{"formula": "Al1 Cu2 F6", "sg": "Pnnm", "xc": "r2SCAN+U", "mean Bader basin volume (Cu) [Å³]": 10.9, "mean Bader basin volume (Al) [Å³]": 3.0, "mean Bader basin volume (F) [Å³]": 13.8}
{"formula": "C5H6O3", "sg": "P212121", "xc": "r2SCAN+rVV10", "mean electron effective mass [electron masses]": 8.50}
{"formula": "Ba3 Ir2 O9 Sr1", "sg": "P3̄m1", "xc": "HSE", "sizes of the largest moments within atomic spheres (Ir) [μB]": 0.87, "sizes of the largest moments within atomic spheres (O) [μB]": 0.24}
{"formula": "K3Ta2NbO9", "sg": "Cmmm", "xc": "HSE", "calculated band gap [eV]": 3.29}
{"formula": "MgHf2Rh2", "sg": "P4/mbm", "xc": "r²SCAN", "wavelength (dip in reflectance) [nm]": 610, "reflectance (dip in reflectance) [%]": 42}
{"formula": "Ga3 Se4", "sg": "P4̄3m", "xc": "r2SCAN+rVV10", "nearest neighbours (Ga–Se) [Å]": 2.47}
{"formula": "Br2 Cd1", "sg": "P3m1", "xc": "r2SCAN+rVV10", "lowest optical phonon at the zone centre (negative if imaginary) [cm⁻¹]": 16.36}
{"formula": "La2ScRhO6", "sg": "P21/c", "xc": "r²SCAN", "highest phonon frequency [cm-1]": 688, "mean phonon frequency [cm-1]": 320, "Debye temperature of the mean phonon frequency [K]": 613, "widest phonon gap [cm-1]": 45, "zero point energy [meV/atom]": 59.4, "isochoric specific heat at 298 K [J/(g K)]": 0.383}
{"formula": "Bi1 C2 Hf4 Te1", "sg": "P6̄m2", "xc": "r²SCAN", "field gradient Vzz (C) [×10²¹ V/m²]": 0.11, "field gradient's asymmetry (C)": 0.00, "field gradient Vzz (Bi) [×10²¹ V/m²]": -40.7, "field gradient's asymmetry (Bi)": 0.00, "quadrupole coupling size (Bi) [MHz]": 415, "highest NQR line (Bi) [MHz]": 69.2}
{"formula": "Br1 Cr2 F1 O2", "sg": "Pmm2", "xc": "r2SCAN+U+rVV10", "magnetisation [T]": 0.83}
{"formula": "O6 Rh1 Sr1 Te1", "sg": "P312", "xc": "r²SCAN", "mean Bader charge (Sr) [e]": 1.72, "mean Bader charge (Rh) [e]": 1.66, "mean Bader charge (Te) [e]": 3.35, "mean Bader charge (O) [e]": -1.12}
{"formula": "Ca3 Co1 In3 Sn2", "sg": "P6̄2m", "xc": "r²SCAN", "plasma frequency [eV]": 2.84, "rms Fermi velocity [×10⁵ m/s]": 5.89, "resistivity times mean free path [×10⁻¹⁶ Ω m²]": 39.4, "lowest plasma frequency [eV]": 0.68, "highest plasma frequency [eV]": 4.82, "resistivity times mean free path along best axis [×10⁻¹⁶ Ω m²]": 14.0}
{"formula": "Ge1 Mo3", "sg": "P4/mmm", "xc": "PET-OMAD-S (machine-learned potential)", "volume [Å³ per atom]": 14.9}
{"formula": "Cd1 Sb2 Sr1", "sg": "P4/nmm", "xc": "GGA-PBEsol", "formation energy [eV per atom]": -0.59}
{"formula": "Ca2 N4 Se1 Sr6", "sg": "R3m", "case": "-0.8% biaxial strain in the (0001) plane", "xc": "PET-MAD-S 1.6 (machine-learned potential)", "volume [Å³ per atom]": 26.3}
{"formula": "B2 Nb1 Zr1", "sg": "Amm2", "xc": "SCAN", "calculated band gap [eV]": 0.00}
{"formula": "NiAgCu2", "sg": "R3m", "case": "(11-20) surface, 6.6 Å film", "xc": "vdW-DF-cx", "remark": "doubtful: it includes the strain energy of another functional's geometry", "surface energy [J/m²]": 1.88}
{"formula": "F7 Fr2 K1 Mn2", "sg": "I4/mmm", "xc": "r2SCAN+U", "sizes of spin moments (with spin-orbit coupling, Mn) [μB]": 4.21}
{"formula": "Ca1 Cu3 La2", "sg": "P4/mmm", "xc": "r²SCAN", "mean Bader charge (Ca) [e]": 1.30, "mean Bader charge (La) [e]": 1.19, "mean Bader charge (Cu) [e]": -1.23}
{"formula": "Na2 Pt1 S2", "sg": "Cmc2₁", "xc": "r²SCAN", "gap slope with pressure [meV/GPa]": 15.6, "calculated gap slope with log volume [eV]": -0.66, "calculated least direct gap slope with log volume [eV]": -0.64, "hydrostatic bulk modulus [GPa]": 42.1}
{"formula": "O9 Sr4 Ta2", "sg": "P6₃/m", "case": "hole transport", "xc": "HSE06+SOC", "remark": "The holes are so heavy that they may hop rather than move in bands, which the calculation assumes", "Seebeck coefficient at 600 K (doping 1e+18 per cm³) [μV/K]": 800, "Seebeck coefficient at 600 K (doping 1e+19 per cm³) [μV/K]": 602, "Seebeck coefficient at 600 K (doping 1e+20 per cm³) [μV/K]": 403, "Seebeck coefficient at 600 K (doping 1e+21 per cm³) [μV/K]": 204}
{"formula": "Co3 Pt2", "sg": "Fdd2", "xc": "r²SCAN", "site moments (Pt) [μB]": 0.41}
{"formula": "Bi2 Rh5 Ta1", "sg": "I4/mmm", "xc": "a learned potential, on slabs that it relaxed and DFT didn't", "mean surface energy of the equilibrium shape, from slabs that a learned potential relaxed and DFT didn't [J/m²]": 0.89, "share of the equilibrium shape on its main form of face, from slabs that a learned potential relaxed and DFT didn't [%]": 65, "flatness of the equilibrium shape, from slabs that a learned potential relaxed and DFT didn't": 4.13, "elongation of the equilibrium shape, from slabs that a learned potential relaxed and DFT didn't": 1, "sphericity of the equilibrium shape, from slabs that a learned potential relaxed and DFT didn't": 0.69}
{"formula": "Ca2 Cu1 Rh3 Sb4", "sg": "P4̄m2", "case": "neutral Sb vacancy (site 2 of 3), 30-atom cell, from the pure elements", "xc": "HSE", "remark": "doubtful: it includes the strain energy of another functional's geometry", "formation energy [eV]": 1.96}
{"formula": "N1 Pt1 Zr3", "sg": "Cmcm", "xc": "r²SCAN", "states at the Fermi level [per eV per atom]": 0.48}
{"formula": "Co2 Ga1 Sm6", "sg": "Immm", "xc": "r²SCAN", "remark": "4f moments left out", "log moment slope with log volume": 4.09, "hydrostatic bulk modulus [GPa]": 49.5}
{"formula": "Bi2 O1 Sr4", "sg": "I4mm", "xc": "HSE", "complexity factor of the holes in HSE06": 1.3, "hole mass in HSE06, in the lightest direction [mₑ]": 0.19, "hole mass in HSE06, in the heaviest direction [mₑ]": 1.37, "least vertical distance from the holes' band to the next, near its edge, in HSE06 [eV]": 0.09, "assured complexity factor of the holes in HSE06": 1.3, "assured density-of-states mass of the holes in HSE06 [mₑ]": 0.32}
{"formula": "CdZn2Te3", "sg": "Cc", "xc": "r2SCAN and r2SCAN+rVV10", "remark": "signs depend on the cell's orientation", "electrons' part of the Pockels coefficient (r33) [pm/V]": -4.46, "electrons' part of the Pockels coefficient (r11) [pm/V]": 3.22, "electrons' part of the Pockels coefficient (r62) [pm/V]": -3.20, "electrons' part of the Pockels coefficient (r21) [pm/V]": -3.18, "electrons' part of the Pockels coefficient (r23) [pm/V]": 2.25, "electrons' part of the Pockels coefficient (r42) [pm/V]": 2.28}
{"formula": "Eu1 H9 Re1", "sg": "P6₃/mmc", "xc": "r²SCAN", "hole mass (in the ab plane) [m_e]": 20, "hole mass (along c) [m_e]": 18}
{"formula": "LaScSe3", "sg": "Pnma", "case": "at 600 K", "xc": "r2SCAN+rVV10", "frequency below which heat is carried (50%) [cm-1]": 54, "frequency below which heat is carried (90%) [cm-1]": 152}
{"formula": "Ca1 Cl6 Li2 Pb1", "sg": "R3", "case": "neutral Pb on the Li site (site 2 of 2), 30-atom cell", "xc": "mBJ", "net spin moment of the cell [μB]": 1, "largest spin moment on one atom [μB]": 0.460}
{"formula": "C₂₈H₂₄Cd₂N₆O₁₂", "sg": "P1̄", "xc": "r2SCAN+rVV10 shifted to the HSE06 gap", "refractive index at long wavelengths": 1.85, "electronic permittivity": 3.41, "refractive index at 589 nm": 1.92, "birefringence at long wavelengths": 0.516, "birefringence at 589 nm": 0.615, "Abbe number": 15}